First-principles data

compound  space group  method  remark  result
cubic Ba2AuAs  Fm-3m  GGA-PBEsol  -  cell volume 486.6 Å³; number of atoms in the cell 16; volume per atom 30.41 Å³
tetragonal rutile vanadium(IV) oxide  -  DFT-LDA  doubtful  cell volume (6 atoms) 56.43 Å³